[r²SCAN] Si0.66Y0.26Al0.08O1.83 glass (remark: a learned potential made the glass): calculated electronic band gap taking tail states into account = 4.924 eV